Calculated properties

At the HSE06+SOC level, the AlAs/Al0.3125Ga0.6875As0.5625P0.4375 heterojunction on GaAs(110) shows a barrier height for electrons going from AlAs to Al0.3125Ga0.6875As0.5625P0.4375 of 0.222 eV, a barrier height for holes going from AlAs to Al0.3125Ga0.6875As0.5625P0.4375 of -0.243 eV, a calculated E_g(AlAs) of 1.969 eV and a calculated E_g(Al0.3125Ga0.6875As0.5625P0.4375) of 1.947 eV.